DFT results

Calculations on electrons in LiCa3SbO6 in R-3c with r2SCAN + spin-orbit coupling yield a peak relaxation-time-normalized power factor at 300 K of 2.8 ×10¹⁰ W/(m K² s), a peak relaxation-time-normalized power factor at 600 K of 7.6 ×10¹⁰ W/(m K² s) and a peak relaxation-time-normalized power factor at 900 K of 13 ×10¹⁰ W/(m K² s).
With HSE06 + spin-orbit coupling, we obtain for holes in LaMg3Bi3 in R-3 a peak relaxation-time-normalized power factor at 300 K of 4.4 ×10¹⁰ W/(m K² s), a peak relaxation-time-normalized power factor at 600 K of 11 ×10¹⁰ W/(m K² s) and a peak relaxation-time-normalized power factor at 900 K of 20 ×10¹⁰ W/(m K² s).